Within r²SCAN, Mg3Rh2Pt intermetallic in #123 is found to have an absorption of a small sphere in water (400 to 700 nm) of 24 μm²/μm³ and an absorption of a small sphere in water (700 to 1350 nm) of 4.6 μm²/μm³.
Ni3Cu in P-6m2 was studied in r²SCAN, where its absorption of a small sphere in water (400 to 700 nm) equals 15 μm²/μm³ and its absorption of a small sphere in water (700 to 1350 nm) equals 3.4 μm²/μm³.
BaPd2In intermetallic in #59 was studied in r²SCAN, where its absorption of a small sphere in water (400 to 700 nm) equals 29 μm²/μm³ and its absorption of a small sphere in water (700 to 1350 nm) equals 4.7 μm²/μm³.
the yttrium telluride Y4Te3 in #220 was studied in r²SCAN+rVV10, where its absorption of a small sphere in water (400 to 700 nm) equals 28 μm²/μm³ and its absorption of a small sphere in water (700 to 1350 nm) equals 6.4 μm²/μm³.
Nb7P4 in C2/m was studied in r²SCAN, where its absorption of a small sphere in water (400 to 700 nm) equals 13 μm²/μm³ and its absorption of a small sphere in water (700 to 1350 nm) equals 4.5 μm²/μm³.
Within r²SCAN, the strontium magnesium copper germanide SrMg2Cu2Ge2 in #166 is found to have an absorption of a small sphere in water (400 to 700 nm) of 9.2 μm²/μm³ and an absorption of a small sphere in water (700 to 1350 nm) of 5.5 μm²/μm³.
ErMgAg intermetallic in #189 was studied in r²SCAN, where its absorption of a small sphere in water (400 to 700 nm) equals 24 μm²/μm³ and its absorption of a small sphere in water (700 to 1350 nm) equals 5.5 μm²/μm³.
CaAgZnGe2 in I-4m2 was studied in r²SCAN, where its absorption of a small sphere in water (400 to 700 nm) equals 11 μm²/μm³ and its absorption of a small sphere in water (700 to 1350 nm) equals 9.0 μm²/μm³.
HfZrPt2Cu2In2 in #115 was studied in r²SCAN, where its absorption of a small sphere in water (400 to 700 nm) equals 13 μm²/μm³ and its absorption of a small sphere in water (700 to 1350 nm) equals 3.4 μm²/μm³.
Within r²SCAN, manganese monogermanide in #194 is found to have an absorption of a small sphere in water (400 to 700 nm) of 17 μm²/μm³ and an absorption of a small sphere in water (700 to 1350 nm) of 6.6 μm²/μm³.
Ca3PtSn3Ge2 in P-62m was studied in r²SCAN, where its absorption of a small sphere in water (400 to 700 nm) equals 14 μm²/μm³ and its absorption of a small sphere in water (700 to 1350 nm) equals 4.8 μm²/μm³.
Within r²SCAN, SrIrAl2 in R-3m is found to have an absorption of a small sphere in water (400 to 700 nm) of 25 μm²/μm³ and an absorption of a small sphere in water (700 to 1350 nm) of 4.2 μm²/μm³.
the hafnium niobium silicide HfNbSi in #139 was studied in r²SCAN, where its absorption of a small sphere in water (400 to 700 nm) equals 13 μm²/μm³ and its absorption of a small sphere in water (700 to 1350 nm) equals 4.8 μm²/μm³.
SrCa2Pd9 intermetallic in #166 was studied in r²SCAN, where its absorption of a small sphere in water (400 to 700 nm) equals 21 μm²/μm³ and its absorption of a small sphere in water (700 to 1350 nm) equals 5.1 μm²/μm³.
Within r²SCAN, the cobalt nickel boride CoNi2B in #63 is found to have an absorption of a small sphere in water (400 to 700 nm) of 18 μm²/μm³ and an absorption of a small sphere in water (700 to 1350 nm) of 4.3 μm²/μm³.
ZrPd9Au2 intermetallic in #123 was studied in r²SCAN, where its absorption of a small sphere in water (400 to 700 nm) equals 16 μm²/μm³ and its absorption of a small sphere in water (700 to 1350 nm) equals 4.4 μm²/μm³.
CaPtP in P-6m2 was studied in r²SCAN, where its absorption of a small sphere in water (400 to 700 nm) equals 25 μm²/μm³ and its absorption of a small sphere in water (700 to 1350 nm) equals 3.6 μm²/μm³.
Within r²SCAN, LaIrAl2 intermetallic in #166 is found to have an absorption of a small sphere in water (400 to 700 nm) of 23 μm²/μm³ and an absorption of a small sphere in water (700 to 1350 nm) of 5.7 μm²/μm³.
Within r²SCAN, NdCdTl in P63/mmc is found to have an absorption of a small sphere in water (400 to 700 nm) of 14 μm²/μm³ and an absorption of a small sphere in water (700 to 1350 nm) of 5.7 μm²/μm³.
Within r²SCAN, TiCrC in P-62m is found to have an absorption of a small sphere in water (400 to 700 nm) of 9.4 μm²/μm³ and an absorption of a small sphere in water (700 to 1350 nm) of 2.7 μm²/μm³.
Within r²SCAN+rVV10, LaY2ScSb4 in P2/m is found to have an absorption of a small sphere in water (400 to 700 nm) of 13 μm²/μm³ and an absorption of a small sphere in water (700 to 1350 nm) of 4.7 μm²/μm³.
Within r²SCAN, PdCuAuIn intermetallic in #216 is found to have an absorption of a small sphere in water (400 to 700 nm) of 33 μm²/μm³ and an absorption of a small sphere in water (700 to 1350 nm) of 0.77 μm²/μm³.
antimony in #221 was studied in r²SCAN+rVV10, where its absorption of a small sphere in water (400 to 700 nm) equals 2.7 μm²/μm³ and its absorption of a small sphere in water (700 to 1350 nm) equals 0.81 μm²/μm³.
ScBC in P63/mmc was studied in r²SCAN, where its absorption of a small sphere in water (400 to 700 nm) equals 17 μm²/μm³ and its absorption of a small sphere in water (700 to 1350 nm) equals 5.9 μm²/μm³.
the indium hafnium sulfide In2HfS3 in #11 was studied in r²SCAN+rVV10, where its absorption of a small sphere in water (400 to 700 nm) equals 9.7 μm²/μm³ and its absorption of a small sphere in water (700 to 1350 nm) equals 1.4 μm²/μm³.
Within r²SCAN+rVV10, InSn2Bi in I4/mmm is found to have an absorption of a small sphere in water (400 to 700 nm) of 5.3 μm²/μm³ and an absorption of a small sphere in water (700 to 1350 nm) of 1.0 μm²/μm³.
Ni2PtSn intermetallic in #123 was studied in r²SCAN, where its absorption of a small sphere in water (400 to 700 nm) equals 16 μm²/μm³ and its absorption of a small sphere in water (700 to 1350 nm) equals 2.5 μm²/μm³.
Within r²SCAN, SrPd4SnAs2 in P4/mmm is found to have an absorption of a small sphere in water (400 to 700 nm) of 25 μm²/μm³ and an absorption of a small sphere in water (700 to 1350 nm) of 6.9 μm²/μm³.
Ca4RhCu3 intermetallic in #25 was studied in r²SCAN, where its absorption of a small sphere in water (400 to 700 nm) equals 28 μm²/μm³ and its absorption of a small sphere in water (700 to 1350 nm) equals 7.3 μm²/μm³.
Within r²SCAN, YCuAg in C2/m is found to have an absorption of a small sphere in water (400 to 700 nm) of 25 μm²/μm³ and an absorption of a small sphere in water (700 to 1350 nm) of 5.5 μm²/μm³.
Within r²SCAN, Zr2Pd2Ga3 intermetallic in #12 is found to have an absorption of a small sphere in water (400 to 700 nm) of 14 μm²/μm³ and an absorption of a small sphere in water (700 to 1350 nm) of 4.1 μm²/μm³.
the lanthanum nickel aluminum silicide La2Ni4AlSi3 in #115 was studied in r²SCAN, where its absorption of a small sphere in water (400 to 700 nm) equals 20 μm²/μm³ and its absorption of a small sphere in water (700 to 1350 nm) equals 7.9 μm²/μm³.